Computed values

C2 Te1 Y2 (C2/c, monoclinic) was studied in DFT-r2SCAN (remark: metallic, and in good metals electrons carry most of the heat), where its Pugh's ratio B/G equals 2.01, its longitudinal elastic wave velocity (v_l) equals 4.88 km/s, its S-wave velocity V_S equals 2.67 km/s, its Debye velocity equals 2.98 km/s, its characteristic Debye temperature Θ equals 325 K and its amorphous limit of the lattice thermal conductivity equals 0.77 W m⁻¹ K⁻¹. Within DFT-r2SCAN, Ca3 O6 Te1 (R-3, rhombohedral) is found to have a Pugh's ratio B/G of 2.18, a longitudinal elastic wave velocity (v_l) of 6.66 km/s, a S-wave velocity V_S of 3.55 km/s, a Debye velocity of 3.97 km/s, a characteristic Debye temperature Θ of 489 K and an amorphous limit of the lattice thermal conductivity of 1.3 W m⁻¹ K⁻¹. Within DFT-r2SCAN, CaPd3O4 (Pm-3n) is found to have a Pugh's ratio B/G of 3.01, a longitudinal elastic wave velocity (v_l) of 6.01 km/s, a S-wave velocity V_S of 2.88 km/s, a Debye velocity of 3.24 km/s, a characteristic Debye temperature Θ of 422 K and an amorphous limit of the lattice thermal conductivity of 1.3 W m⁻¹ K⁻¹. Within DFT-r2SCAN, Ba2AgScO4 (P4/mmm) is found to have a Pugh's ratio B/G of 2.55, a longitudinal elastic wave velocity (v_l) of 4.94 km/s, a S-wave velocity V_S of 2.51 km/s, a Debye velocity of 2.81 km/s, a characteristic Debye temperature Θ of 320 K and an amorphous limit of the lattice thermal conductivity of 0.81 W m⁻¹ K⁻¹. Within DFT-r2SCAN, Mn2 Pd6 Pt1 (C2/m, monoclinic) (remark: metallic, and in good metals electrons carry most of the heat) is found to have a Pugh's ratio B/G of 2.95, a longitudinal elastic wave velocity (v_l) of 4.60 km/s, a S-wave velocity V_S of 2.22 km/s, a Debye velocity of 2.49 km/s, a characteristic Debye temperature Θ of 302 K and an amorphous limit of the lattice thermal conductivity of 0.83 W m⁻¹ K⁻¹. C3 Si1 V6 (P2_1/m, monoclinic) was studied in DFT-r2SCAN (remark: metallic, and in good metals electrons carry most of the heat), where its Pugh's ratio B/G equals 1.98, its longitudinal elastic wave velocity (v_l) equals 8.47 km/s, its S-wave velocity V_S equals 4.65 km/s, its Debye velocity equals 5.19 km/s, its characteristic Debye temperature Θ equals 698 K and its amorphous limit of the lattice thermal conductivity equals 2.0 W m⁻¹ K⁻¹. Within DFT-r2SCAN, Al2 Fe3 Si4 (Cmcm, orthorhombic) is found to have a Pugh's ratio B/G of 1.53, a longitudinal elastic wave velocity (v_l) of 8.40 km/s, a S-wave velocity V_S of 4.96 km/s, a Debye velocity of 5.50 km/s, a characteristic Debye temperature Θ of 712 K and an amorphous limit of the lattice thermal conductivity of 1.9 W m⁻¹ K⁻¹. Within r²SCAN+rVV10, Cd1 Hg1 Mg2 Se4 (I-42m, tetragonal) is found to have a Pugh's ratio B/G of 3.44, a longitudinal elastic wave velocity (v_l) of 3.74 km/s, a S-wave velocity V_S of 1.71 km/s, a Debye velocity of 1.93 km/s, a characteristic Debye temperature Θ of 191 K and an amorphous limit of the lattice thermal conductivity of 0.44 W m⁻¹ K⁻¹. B1 Cu1 Se2 (Pna2_1, orthorhombic) was studied in DFT-r2SCAN, where its Pugh's ratio B/G equals 1.73, its longitudinal elastic wave velocity (v_l) equals 5.47 km/s, its S-wave velocity V_S equals 3.13 km/s, its Debye velocity equals 3.47 km/s, its characteristic Debye temperature Θ equals 403 K and its amorphous limit of the lattice thermal conductivity equals 0.99 W m⁻¹ K⁻¹. Within DFT-r2SCAN, Mo3 N1 Ni1 Pt1 (P2_13, cubic) (remark: metallic, and in good metals electrons carry most of the heat) is found to have a Pugh's ratio B/G of 2.06, a longitudinal elastic wave velocity (v_l) of 6.44 km/s, a S-wave velocity V_S of 3.50 km/s, a Debye velocity of 3.90 km/s, a characteristic Debye temperature Θ of 498 K and an amorphous limit of the lattice thermal conductivity of 1.4 W m⁻¹ K⁻¹. F1 La1 Se2 (P-1, triclinic) was studied in DFT-r2SCAN, where its Pugh's ratio B/G equals 2.22, its longitudinal elastic wave velocity (v_l) equals 3.72 km/s, its S-wave velocity V_S equals 1.97 km/s, its Debye velocity equals 2.21 km/s, its characteristic Debye temperature Θ equals 228 K and its amorphous limit of the lattice thermal conductivity equals 0.51 W m⁻¹ K⁻¹. RhPtZn3Sn2 (P63/mmc) was studied in DFT-r2SCAN (remark: metallic, and in good metals electrons carry most of the heat), where its Pugh's ratio B/G equals 2.93, its longitudinal elastic wave velocity (v_l) equals 4.32 km/s, its S-wave velocity V_S equals 2.09 km/s, its Debye velocity equals 2.35 km/s, its characteristic Debye temperature Θ equals 268 K and its amorphous limit of the lattice thermal conductivity equals 0.69 W m⁻¹ K⁻¹. Ru1 Sc5 Zn4 (P4/mmm, tetragonal) was studied in DFT-r2SCAN (remark: metallic, and in good metals electrons carry most of the heat), where its Pugh's ratio B/G equals 1.68, its longitudinal elastic wave velocity (v_l) equals 5.55 km/s, its S-wave velocity V_S equals 3.19 km/s, its Debye velocity equals 3.55 km/s, its characteristic Debye temperature Θ equals 403 K and its amorphous limit of the lattice thermal conductivity equals 0.96 W m⁻¹ K⁻¹. Within r²SCAN+rVV10, Au2 Ba1 P1 (I-4m2, tetragonal) (remark: metallic, and in good metals electrons carry most of the heat) is found to have a Pugh's ratio B/G of 2.36, a longitudinal elastic wave velocity (v_l) of 3.51 km/s, a S-wave velocity V_S of 1.83 km/s, a Debye velocity of 2.05 km/s, a characteristic Debye temperature Θ of 210 K and an amorphous limit of the lattice thermal conductivity of 0.48 W m⁻¹ K⁻¹. Within DFT-r2SCAN, Ag2 Mg3 Y1 (P6_3/mmc, hexagonal) (remark: metallic, and in good metals electrons carry most of the heat) is found to have a Pugh's ratio B/G of 2.33, a longitudinal elastic wave velocity (v_l) of 4.37 km/s, a S-wave velocity V_S of 2.29 km/s, a Debye velocity of 2.56 km/s, a characteristic Debye temperature Θ of 274 K and an amorphous limit of the lattice thermal conductivity of 0.64 W m⁻¹ K⁻¹. Within DFT-r2SCAN, Cs2 F6 Lu1 Rb1 (Fm-3m, cubic) is found to have a Pugh's ratio B/G of 2.57, a longitudinal elastic wave velocity (v_l) of 3.23 km/s, a S-wave velocity V_S of 1.64 km/s, a Debye velocity of 1.83 km/s, a characteristic Debye temperature Θ of 195 K and an amorphous limit of the lattice thermal conductivity of 0.46 W m⁻¹ K⁻¹.